Simulation summary

Ti(PO4)F (C2/c), holes
functional: HSE06 + SOC
Seebeck coefficient S at T = 600 K and doping concentration 1e+18 cm⁻³: 818 μV/K
Seebeck coefficient S at T = 600 K and doping concentration 1e+19 cm⁻³: 620 μV/K
Seebeck coefficient S at T = 600 K and doping concentration 1e+20 cm⁻³: 422 μV/K
Seebeck coefficient S at T = 600 K and doping concentration 1e+21 cm⁻³: 225 μV/K

Nb2TiTaC4 (P3m1)
functional: MACE-MPA-0 (machine-learned potential)
remark: without LO-TO splitting
ω_max(Γ): 589 cm^-1